First-principles data

We ran r2SCAN+U on MnCl3 (R-3) and found that its crystal density is 3.01 g/cm^3 and its decomposition energy (negative if stable) is 82 meV atom⁻¹.
When Mg3Ni20P6 (Fm-3m) is calculated with DFT (r2SCAN), the crystal density is 7.15 g/cm^3, the decomposition energy (negative if stable) is -55 meV atom⁻¹, the E_coh per atom is 4.56 eV per atom and the Fermi-level density of states is 0.17 per eV per atom.
When Li3Ag9Au4Te8 (C2) is calculated with r2SCAN+rVV10, the crystal density is 8.39 g/cm^3 and the decomposition energy (negative if stable) is 17 meV atom⁻¹.
When LaHgCd (P-6m2) is calculated with DFT (r2SCAN), the crystal density is 9.33 g/cm^3, the decomposition energy (negative if stable) is -2 meV atom⁻¹ and the Fermi-level density of states is 0.74 per eV per atom.
We ran DFT (r2SCAN) on CeIr4B4 (P42/n) and found that its crystal density is 13.55 g/cm^3, its E_coh per atom is 6.99 eV per atom and its Fermi-level density of states is 0.42 per eV per atom.
We ran DFT (r2SCAN) on LiMnNb2O6 (R3) and found that its crystal density is 5.14 g/cm^3, its E_coh per atom is 6.06 eV per atom and its Fermi-level density of states is 0.23 per eV per atom.
When BiIrSe2S (Pnma) is calculated with r2SCAN+rVV10, the crystal density is 8.78 g/cm^3, the decomposition energy (negative if stable) is 37 meV atom⁻¹ and the E_coh per atom is 4.15 eV per atom.
We ran DFT (r2SCAN) on LiTaTeO6 (P21) and found that its crystal density is 6.70 g/cm^3 and its E_coh per atom is 5.29 eV per atom.
When Li2GaVO4 (I-4m2) is calculated with DFT (r2SCAN), the crystal density is 4.73 g/cm^3, the E_coh per atom is 5.07 eV per atom and the Fermi-level density of states is 0.253 per eV per atom.
When BaSrI4 (P4/mmm) is calculated with r2SCAN+rVV10, the crystal density is 4.56 g/cm^3, the decomposition energy (negative if stable) is 49 meV atom⁻¹ and the E_coh per atom is 3.64 eV per atom.
When TaWGe4 (P4/mmm) is calculated with DFT (PBEsol), the crystal density is 11.81 g/cm^3, the mean NN distance is 2.711 Å, the lattice parameter along the a axis is 3.330 Å, the cell parameter along the c axis is 8.310 Å and the mean distance d_avg of the 10 nearest atoms from the Ge site is 2.742 Å.
When LiTiTe2 (P-3m1) is calculated with r2SCAN+rVV10, the crystal density is 5.49 g/cm^3, the decomposition energy (negative if stable) is 0 meV atom⁻¹, the E_coh per atom is 3.87 eV per atom and the Fermi-level density of states is 0.28 per eV per atom.
When CsPbI3 (Fddd) is calculated with r2SCAN+rVV10, the crystal density is 4.75 g/cm^3, the decomposition energy (negative if stable) is 93 meV atom⁻¹ and the E_coh per atom is 2.75 eV per atom.
We ran DFT (r2SCAN) on AgSbSeS (F-43m) and found that its crystal density is 6.27 g/cm^3 and its E_coh per atom is 2.92 eV per atom.
We ran r2SCAN+rVV10 on Ba2Cu3O4Br2 (I4/mmm) and found that its crystal density is 5.15 g/cm^3 and its E_coh per atom is 4.52 eV per atom.
When RbCdHfF7 (Cmcm) is calculated with DFT (r2SCAN), the crystal density is 5.28 g/cm^3, the decomposition energy (negative if stable) is -4 meV atom⁻¹ and the E_coh per atom is 4.89 eV per atom.